DFT results

a dielectric-dependent hybrid + SOC gives the La0.5Y0.5LuO3/LaYO3 heterojunction grown on LaYO3(001) a hole barrier from the first layer into the second of 0.264 eV, a calculated first layer's gap of 6.11 eV and a calculated second layer's gap of 6.86 eV.
GGA-PBEsol gives cubic Ba2ZrNbO6 (barium zirconium niobium oxide) [Fm-3m] a lowest optical phonon at the zone centre (negative if imaginary) of 104.9 cm⁻¹, an electron-phonon coupling constant λ of 0.181 and an electrons' mean free path at 300 K of 15.35 nm.
HSE predicts that hexagonal intermetallic SmMgTl [P-62m] has a undoped Seebeck coefficient with scattering by density of states (300 K) of 11 μV/K, a undoped Seebeck coefficient with scattering by density of states (600 K) of 15 μV/K and a undoped Seebeck coefficient with scattering by density of states (900 K) of 15 μV/K.
WC gives tetragonal MgGa2SiN4 [I-42m] an electron effective mass of 0.27 electron masses.
SevenNet-l3i5 (machine-learned potential) predicts that trigonal Ga3B3As4P2 [P3m1] has a formation energy of -0.07 eV per atom.
r²SCAN predicts that La2Cd2AsPO2 [P4mm] has a formation energy of -2.00 eV per atom.
r²SCAN predicts that rhombohedral Zr6SbN [R-3] has a states at Fermi level with spin-orbit coupling of 0.71 per eV per atom.
HSE gives trigonal intermetallic Sc2Ru3Sn [P-3m1] a formation energy of -0.71 eV per atom.
r²SCAN gives tetragonal intermetallic Gd2Cu2In [P4/mbm] (remark: without LO-TO splitting) a highest zone-center phonon of 180 cm⁻¹.
r²SCAN predicts that LaRuAsO [P4/nmm] has an electrons per atom (filled shells, As 4s) of 1.6, a band centre from the Fermi level (filled shells, As 4s) of -11.57 eV, an electrons per atom (filled shells, As 4p) of 3.4, a band centre from the Fermi level (filled shells, As 4p) of -3.83 eV, an electrons per atom (filled shells, O 2p) of 4.7 and a band centre from the Fermi level (filled shells, O 2p) of -3.97 eV.
r2SCAN+rVV10 with HSE06 band edges predicts that YN(100)/SnO2(100) has a valence offset (film less substrate) of 3.36 eV and a conduction offset (film less substrate) of 1.57 eV.
r²SCAN gives Cr2O5 [P-1] a mean field temperature of 265 K, a Curie Weiss temperature of -102 K, a magnon bandwidth of 201 meV, a fastest magnon speed of 39 km/s and a slowest magnon speed of 11 km/s. In experiments on Cr2O5 (phase not stated), the Curie-Weiss temperature is -140 K.
r²SCAN gives tetragonal intermetallic Ta2Ni9Ag [P4/mmm] a volume of 12.0 Å³ per atom.
GGA-PBEsol predicts that triclinic Ag2HgBr2I2 [P1] (ε_biax = +1.5% in the (010) plane, all other strains zero) has a lowest optical phonon at the zone centre (negative if imaginary) of 26.41 cm⁻¹.
HSE predicts that rhombohedral Y4CuTe3 (yttrium copper telluride) [R-3m] has a density of 6.00 g/cm³ and an energy above competing phases of 67 meV/atom.
r2SCAN+rVV10 predicts that orthorhombic BaLaCuSe2S [Cmcm] has a volume of 26.2 Å³ per atom.
GGA-PBEsol predicts that orthorhombic Zr2TiSiO8 [C222] has a mean electronic relative permittivity of 4.855 and a long-wavelength refractive index (mean over directions) of 2.204.
r2SCAN+rVV10 shifted to the HSE06 gap gives AgGaI2Br2 [P1] an onset of direct absorption at 1 per μm of 3.66 eV, a calculated onset above band gap of 0.07 eV, an onset of direct absorption at 10 per μm of 4.04 eV, a direct absorption at 589 nm of 0.00 per μm and an efficiency of an ideal solar cell 0.5 μm thick by direct absorption of 0.7 %.
r²SCAN gives hexagonal Y3Mg3PtCuZn [P-6] a states at the Fermi level of 0.78 per eV per atom.
PET-MAD-S 1.6 (machine-learned potential) gives orthorhombic Hg3Se2Te [Imm2] (remark: without LO-TO splitting) a highest zone-center phonon of 167 cm⁻¹.
r²SCAN predicts that tetragonal intermetallic Sc8Ag [I4/mmm] has a colour CIELAB (L*) of 75, a colour CIELAB (a*) of -1, a colour CIELAB (b*) of 5 and a colour CIELAB (C*) of 5.
r²SCAN gives monoclinic AgTa(PO4)2 [C2/m] a strongest infrared line of 914 cm-1, a strongest infrared line's intensity of 4157 km/mol, a total infrared intensity of 14131 km/mol and a highest polar longitudinal frequency of 1281 cm-1.
r2SCAN+U gives a neutral v_Cr center in orthorhombic CrPO4 [Imma] (Wyckoff position 8g (0.25, 0.13, 0.25), Cr-rich limit) a change of net moment of 4 μB.
r²SCAN predicts that tetragonal Fe2TeS6 [P42/mnm] has a magnetic moment of 0.67 μB per atom.
PET-OMAD-S (machine-learned potential) gives trigonal In2AlN2As [P3m1] (remark: without LO-TO splitting) a highest zone-center phonon of 710 cm⁻¹.
r2SCAN + SOC predicts that cubic Ca6Si2NF [Fm-3m] (remark: The undoped crystal's own electrons and holes change the coefficient by 10 μV/K or more up to 10¹⁸ per cm³ at 600 K and up to 10¹⁹ at 900 K, and the second set's often at heavier doping and lower temperature too. Those values hang on the gap, and on giving electrons and holes the same relaxation time. r2SCAN usually makes a gap too narrow. HSE06 gives these bands a gap of 0.66 eV) has a undoped Seebeck coefficient with scattering by density of states (300 K) of -217 μV/K, a undoped Seebeck coefficient with scattering by density of states (600 K) of -82 μV/K and a undoped Seebeck coefficient with scattering by density of states (900 K) of -40 μV/K.
r2SCAN+rVV10 predicts that monoclinic Sc4AsTe4 [C2/m] has a plasma frequency of 2.59 eV, a rms Fermi velocity of 4.72 ×10⁵ m/s, a resistivity times mean free path of 35.8 ×10⁻¹⁶ Ω m², a lowest plasma frequency of 2.10 eV, a highest plasma frequency of 3.12 eV and a resistivity times mean free path along best axis of 26.2 ×10⁻¹⁶ Ω m².
r2SCAN+rVV10 predicts that In4Ga3AlSb8 [P-4m2] (remark: doubtful: it includes the strain energy of another functional's geometry) has a formation energy of -0.19 eV per atom.
r²SCAN gives hexagonal HfTiB4 (hafnium titanium boride) [P6/mmm] a plasma energy (a) of 4.3 eV and a plasma energy (c) of 3.8 eV.
r2SCAN+U predicts that hexagonal Mn2Sn3O8 (manganese tin oxide) [P63mc] has a magnetic moment of 0.00 μB per atom.
r2SCAN+D3(BJ) predicts that SnTeS4 [P-1] has a volume of 24.0 Å³ per atom.
r2SCAN+rVV10 gives monoclinic Ti(HPO4)2·H2O [P21/c] an electron effective mass of 6.90 electron masses.